Computed values

tetragonal YSc4N5 (space group I4/m, no. 87) was studied in optB88-vdW, where its cell volume V equals 243.3 Å³ and its number of atoms in the cell equals 20. hexagonal Cs2NaP (space group P63/mmc, no. 194) was studied in vdW-DF3-opt2, where its cell volume V equals 300.2 Å³ and its number of formula units Z equals 2. tetragonal La2MnRh3As4 (space group P-4m2, no. 115) was studied in DFT (r2SCAN), where its cell volume V equals 189.8 Å³ and its number of formula units Z equals 1. monoclinic K2TlInI4 (space group P2/m, no. 10) was studied in DFT (r2SCAN), where its cell volume V equals 353.6 Å³ and its number of formula units Z equals 1. Within DFT (r2SCAN), cubic perovskite CaSnO3 (space group Pm-3m) is found to have a cell volume V of 65.13 Å³ and a number of formula units Z of 1. Within PET-OMat-S+D3(BJ) (machine-learned potential), rhombohedral Zr3Ge3N8 (space group R3, no. 146) is found to have a cell volume V (hexagonal axes, 42 atoms) of 532.3 Å³ and a volume per atom of 12.67 Å³. Hf2Pt3 (space group I4/mmm) was studied in PET-OMat-S (machine-learned potential), where its cell volume V (10 atoms) equals 178.6 Å³. Within PBE+D3(BJ), tetragonal BiOI is found to have a cell volume V (6 atoms) of 146.0 Å³. Within r2SCAN0, monoclinic RbCa23Zr3TaO32 (space group Cm, no. 8) is found to have a cell volume V of 1734 Å³ and a number of atoms in the cell of 120. Within AM05, tetragonal AgAl3 (space group I4/mmm, no. 139) is found to have a cell volume V of 131.1 Å³ and a number of atoms in the cell of 8. rhombohedral CaHg (space group R-3m, no. 166) was studied in DFT (LDA), where its cell volume V (hexagonal axes, Z = 3) equals 148.0 Å³. 2H-WSSe was studied in PBE+D3(BJ), where its cell volume V (6 atoms) equals 111.4 Å³. Within r2SCAN+rVV10, GeSe2 (space group I212121) is found to have a cell volume V of 943.9 Å³ and a number of atoms in the cell of 36. rhombohedral Dy3Mn2Co7 (space group R-3m, no. 166) was studied in DFT (r2SCAN), where its cell volume V (hexagonal axes) equals 539.3 Å³, its number of atoms in the cell equals 36 and its volume per atom equals 14.98 Å³. monoclinic CsSeS (space group P21/c, no. 14) was studied in r2SCAN+rVV10, where its cell volume V equals 411.5 Å³ and its number of formula units Z equals 4. Within PBEsol+D3, orthorhombic B3AlN4 (space group Amm2, no. 38) is found to have a cell volume V (Z = 2) of 111.6 Å³ and a volume per atom of 6.974 Å³. Within DFT (r2SCAN), orthorhombic RbSrI3 (space group Cmcm, no. 63) is found to have a cell volume V (20 atoms) of 922.2 Å³. α-cristobalite GaPO4 was studied in DFT (r2SCAN), where its cell volume V (Z = 4) equals 335.0 Å³ and its volume per atom equals 13.96 Å³. rock-salt MgS (space group Fm-3m, no. 225) was studied in revPBE+D3(BJ), where its cell volume V equals 134.0 Å³, its number of atoms in the cell equals 8 and its volume per atom equals 16.74 Å³. VOBr2 (space group Imm2) was studied in r2SCAN+U, where its cell volume V equals 179.7 Å³ and its number of atoms in the cell equals 8. Within PET-OMat-S (machine-learned potential), hexagonal Ta2Fe3Ga (space group P63/mmc, no. 194) is found to have a cell volume V (Z = 2) of 162.9 Å³ and a volume per atom of 13.58 Å³. Within DFT (r2SCAN), Ni5PdCu6 (space group Immm) is found to have a cell volume V (Z = 2) of 271.9 Å³ and a volume per atom of 11.33 Å³. monoclinic BiSbSTe2 (space group C2/m, no. 12) was studied in DFT (LDA), where its cell volume V equals 593.9 Å³ and its number of formula units Z equals 4. Within rVV10, Nb2Sn3Se10 (space group C2/m) is found to have a cell volume V of 792.3 Å³, a number of atoms in the cell of 30 and a volume per atom of 26.41 Å³.